When AgAlS2 (silver aluminium sulfide) in P3m1 is calculated with vdW-DF3-opt2, the cell volume V (4 atoms) is 73.34 Å³. We ran GGA-PBEsol on RbClF in I4/mmm and found that its cell volume V (Z = 4) is 291.1 Å³. We ran r2SCAN+rVV10 on CdGaSbS in R3m and found that its cell volume V (hexagonal axes) is 321.2 Å³ and its number of atoms in the cell is 12. When HfTiP in P-62m is calculated with revTPSS, the cell volume V is 141.2 Å³ and the number of atoms in the cell is 9. When Zn6GeO8 in Fm-3m is calculated with SCAN+rVV10, the cell volume V (60 atoms) is 608.5 Å³. We ran r²SCAN on MgAlON in Pca21 and found that its cell volume V is 177.8 Å³, its number of formula units Z is 4 and its volume per atom is 11.11 Å³. We ran vdW-DF-C09 on Ba2ZrPbO6 in P4/mmm and found that its cell volume V (Z = 1) is 153.5 Å³. When YHf2 in R-3m is calculated with MACE-MPA-0 (machine-learned potential), the cell volume V (hexagonal axes) is 225.2 Å³ and the number of atoms in the cell is 9. When La2NiO5 in C2/m is calculated with r2SCAN+U, the cell volume V (Z = 4) is 457.6 Å³ and the volume per atom is 14.30 Å³. We ran PET-OMat-S (machine-learned potential) on Nb2C (diniobium carbide) in P42/mnm and found that its cell volume V (6 atoms) is 86.77 Å³. We ran HSE on Zn2SiS4 in I-42d and found that its cell volume V (Z = 4) is 570.4 Å³. When Cd3Hg2SeTe4 in R3m is calculated with r²SCAN, the cell volume V (hexagonal axes) is 1021 Å³ and the number of formula units Z is 3. When NbSiAs in P4/nmm is calculated with rev-vdW-DF2, the cell volume V is 97.32 Å³, the number of formula units Z is 2 and the volume per atom is 16.22 Å³. When Sr4Hg3Ga in Pmm2 is calculated with r2SCAN+D3(BJ)-ATM, the cell volume V is 256.8 Å³ and the number of atoms in the cell is 8. When Ni (nickel) in Fm-3m is calculated with DFT-LDA, the cell volume V (4 atoms) is 40.24 Å³. When Sr2CdO3 in P-3m1 is calculated with HSE, the cell volume V is 93.26 Å³ and the number of formula units Z is 1. When Mn2Ag5Ga in P2/m is calculated with HSE, the cell volume V (Z = 2) is 278.6 Å³. We ran r2SCAN+rVV10 on Na6SeS5 in P31m and found that its cell volume V (Z = 1) is 267.7 Å³ and its volume per atom is 22.31 Å³. We ran GGA-PBE on L12 PdCu3 in Pm-3m and found that its cell volume V is 51.87 Å³ and its number of formula units Z is 1. When TaNbW2C3 in R3m is calculated with r²SCAN, the cell volume V (hexagonal axes) is 247.7 Å³ and the number of atoms in the cell is 21. We ran r2SCAN+rVV10 on Cd3ZnS4 in P-43m and found that its cell volume V is 187.8 Å³, its number of atoms in the cell is 8 and its volume per atom is 23.48 Å³. When NiRh3As2 in Ibam is calculated with r²SCAN, the cell volume V (24 atoms) is 335.5 Å³ and the volume per atom is 13.98 Å³. When In2NAs in P-4m2 is calculated with r²SCAN, the cell volume V (4 atoms) is 85.41 Å³. We ran r²SCAN on BaCaGa4O8 in Imm2 and found that its cell volume V (28 atoms) is 390.3 Å³. When AlBAs2 in P-4m2 is calculated with MACE-MPA-0 (machine-learned potential), the cell volume V is 74.20 Å³, the number of atoms in the cell is 4 and the volume per atom is 18.55 Å³. When Rh2Cu3 in C2/m is calculated with GGA-PBEsol, the cell volume V is 124.0 Å³ and the number of formula units Z is 2. When TiRu3P2 in Pmc21 is calculated with r²SCAN, the cell volume V is 160.7 Å³ and the number of formula units Z is 2. We ran r²SCAN on Ag4Au9 in Fm-3m and found that its cell volume V is 1858 Å³, its number of atoms in the cell is 104 and its volume per atom is 17.87 Å³. When CaMnTe2 in P3m1 is calculated with r²SCAN, the cell volume V is 130.7 Å³ and the number of atoms in the cell is 4. We ran DFT-LDA on GeBiSb3S7 in P3m1 and found that its cell volume V (Z = 1) is 268.5 Å³. When Sc3AlO in Pm-3m is calculated with r²SCAN, the cell volume V is 83.80 Å³ and the number of atoms in the cell is 5. We ran r2SCAN+rVV10 on CsLiCe2S4 in Cmcm and found that its cell volume V is 865.3 Å³, its number of formula units Z is 4 and its volume per atom is 27.04 Å³.